First-principles data

Q: What does r²SCAN with HSE06 band edges give for the point defect Cd_Sn in rutile O2Sn (in the growth that favours it most)?
A: The formation energy E_f of the defect with charge -2 for a Fermi level at the top of the valence band is 7.18 eV.

Task: estimate the r²SCAN+rVV10 result for BiSc6Te5 (space group #12).
Answer: position of the reflectivity dip 680 nm and minimum reflectance of the dip 24 %